Task: estimate the DFT-PBE result for YSc$_2$N$_3$ (P-3m1).
Answer: volume of the unit cell (Z = 1) 75.33 Å³ and volume per atom 12.56 Å³

Q: What does MACE-MPA-0 (machine-learned potential) give for AgSnSiSe4 (C2)?
A: The volume of the unit cell is 418.1 Å³ and the number of formula units Z is 2.

Q: What does r²SCAN+rVV10 give for NiPt3Al (Cm)?
A: The volume of the unit cell (10 atoms) is 139.0 Å³.

Q: What does DFT-PBEsol give for Lu2ZrInO (P4/mmm)?
A: The volume of the unit cell is 94.03 Å³ and the number of atoms in the cell is 5.

Task: estimate the PET-OMat-S (machine-learned potential) result for Ta$_5$Mn$_4$Co (P4/mmm).
Answer: volume of the unit cell 143.7 Å³ and number of formula units Z 1

Task: estimate the DFT (r2SCAN) result for zinc disulfate (ZnS$_2$O$_7$) (C2).
Answer: volume of the unit cell 240.4 Å³, number of atoms in the cell 20 and volume per atom 12.02 Å³

Task: estimate the DFT-PBEsol result for Al4P3Sb (R3m).
Answer: volume of the unit cell (hexagonal axes) 537.5 Å³ and number of atoms in the cell 24

Task: estimate the DFT-PBEsol result for CaMgCoGa$_2$ (P4/mmm).
Answer: volume of the unit cell 97.33 Å³, number of atoms in the cell 5 and volume per atom 19.47 Å³

Task: estimate the r²SCAN+D3(BJ) result for RbGaC2O6 (R-3).
Answer: volume of the unit cell (hexagonal axes, Z = 3) 376.2 Å³

Task: estimate the DFT (r2SCAN) result for Al$_3$BO$_6$ (P-1).
Answer: volume of the unit cell (20 atoms) 164.6 Å³

Q: What does DFT (r2SCAN) give for Cs2ScReB2O9 (C2221)?
A: The volume of the unit cell (60 atoms) is 1098 Å³ and the volume per atom is 18.30 Å³.

Task: estimate the DFT (r2SCAN) result for NaAgO (I4/mmm).
Answer: volume of the unit cell 408.7 Å³ and number of formula units Z 8

Task: estimate the DFT-PBEsol result for Ba2AlVO6 (Pmm2).
Answer: volume of the unit cell 120.5 Å³ and number of formula units Z 1

Task: estimate the DFT-PBEsol result for Nb5Al (Cmmm).
Answer: volume of the unit cell 206.4 Å³ and number of atoms in the cell 12

Q: What does r²SCAN+rVV10 give for zirconium dichloride (ZrCl$_2$) (P-1)?
A: The volume of the unit cell is 425.5 Å³ and the number of atoms in the cell is 18.

Task: estimate the r²SCAN+rVV10 result for LiAg$_3$TiSe$_4$ (P-43m).
Answer: volume of the unit cell 224.4 Å³, number of formula units Z 1 and volume per atom 24.93 Å³

Q: What does vdW-DF3-opt1 give for Hg$_2$Cu$_3$S$_5$ (R3m)?
A: The volume of the unit cell (hexagonal axes) is 596.6 Å³ and the number of formula units Z is 3.

Q: What does DFT-PBEsol give for ZnP2 (Pna21)?
A: The volume of the unit cell is 232.5 Å³ and the number of formula units Z is 4.

Q: What does DFT (r2SCAN) give for MnNiAs (P4/nmm)?
A: The volume of the unit cell (6 atoms) is 83.70 Å³ and the volume per atom is 13.95 Å³.

Q: What does PET-OMAD-S+D3(BJ) (machine-learned potential) give for ZrSeHBr (R3m)?
A: The volume of the unit cell (hexagonal axes) is 209.8 Å³ and the number of formula units Z is 3.

Q: What does PET-MAD-S 1.6 (machine-learned potential) give for TaV$_5$C$_3$ (R3)?
A: The volume of the unit cell (hexagonal axes, Z = 3) is 305.8 Å³.

Q: What does r²SCAN+U give for CaVSi$_4$O$_{11}$ (Pna2$_1$)?
A: The volume of the unit cell (68 atoms) is 1041 Å³ and the volume per atom is 15.31 Å³.

Task: estimate the r²SCAN+rVV10 result for Pt$_2$SbTe (P-6m2).
Answer: volume of the unit cell (Z = 1) 84.80 Å³

Q: What does PET-OMAD-S (machine-learned potential) give for Zr$_3$SiGe$_2$ (C2/c)?
A: The volume of the unit cell is 431.3 Å³ and the number of atoms in the cell is 24.